First-principles data

* MnBiF6 [P21/c, #14]: r2SCAN+U+rVV10 (remark: the magnetic order is undecided) net moment 0.0 μB/atom
* AlGa2Ir2CoTi3 [Amm2, #38]: r²SCAN net moment 0.0 μB/atom
* Co2SrBaO6 [P-6m2, #187]: r2SCAN+U net moment 0.2 μB/atom
* CoF2 [P-31m, #162]: r2SCAN+U net moment 0.3 μB/atom
* Pt3Fe2W [P4/mmm, #123]: r²SCAN net moment 0.0 μB/atom
* Ga4Te3 [Pnnm, #58]: r2SCAN+rVV10 net moment 0.0 μB/atom
* Ag11Sr3 [Immm, #71]: r²SCAN net moment 0.0 μB/atom
* Al2Sn3F12 [R3c]: r²SCAN net moment 0.0 μB/atom
* Au6VTa [Cmmm, #65]: HSEsol net moment 0.3 μB/atom
* MnCr2ZrO8 [Cm, #8], same cell size and shape as TiCr2MnO8: r²SCAN net moment 0.6 μB/atom
* Rh6Ti5Hf [Immm, #71]: r²SCAN net moment 0.0 μB/atom
* Ga4AuPd3 [R3, #146]: r²SCAN net moment 0.0 μB/atom
* Al2GaFe3 [P4/mmm, #123], biaxially strained by -3.6% in the (001) plane, cell otherwise fixed: PBEsol+SOC net moment 0.3 μB/atom
* CoGaGeO5 [Pnma]: r2SCAN+U net moment 0.0 μB/atom
* Cu(C3H4O3N)2·2H2O [P-1, #2]: r2SCAN+rVV10 net moment 0.0 μB/atom
* W10O29 [P2/m, #10]: r2SCAN+D4 net moment 0.0 μB/atom
* Ga3Li7C18 [P3m1, #156]: r2SCAN+rVV10 net moment 0.0 μB/atom
* ScTa3N6 [Cm]: r²SCAN net moment 0.0 μB/atom
* Nb2O5 [C2221, #20]: r2SCAN+rVV10 net moment 0.0 μB/atom
* Zr3Fe20B6 [Fm-3m]: r²SCAN net moment 1.6 μB/atom
* NiCo [R-3m, #166]: r²SCAN net moment 1.3 μB/atom; vs measured: Co0.5Ni0.5 (alloy, fcc, Fm-3m): saturation moment per atom 1.173 μB (298 K)
* NpO2F2 [R-3m, #166], +2% [11-20] uniaxial strain: rVV10 net moment 0.2 μB/atom
* RuGa2BiO8 [Cmmm, #65]: r²SCAN net moment 0.0 μB/atom
* SrMn2H6 [P6/mmm]: HSE06 net moment 0.9 μB/atom